| Compound | Space group | System | Theory | Result |
|---|---|---|---|---|
| monoclinic zirconium oxide | P21/c | pair made of an Y substitutional on Zr and a Hf substitutional on Zr | PBE0 | binding energy for (Hf_Zr-Y_Zr)^{0} formed from Hf_Zr^{0} + Y_Zr^{0} (energy cost of separating the pair) 0.01 eV; binding energy for (Hf_Zr-Y_Zr)^{-} formed from Hf_Zr^{0} + Y_Zr^{-} (energy cost of separating the pair) 0.01 eV |
| baddeleyite-type hafnium dioxide | - | pair made of an interstitial Li atom and a La substitutional on Hf | DFT-HSE06 | binding energy for (La_Hf-Li_i)^{+} formed from La_Hf^{0} + Li_i^{+} (energy cost of separating the pair) 0.24 eV; binding energy for (La_Hf-Li_i)^{0} formed from La_Hf^{-} + Li_i^{+} (energy cost of separating the pair) 0.36 eV |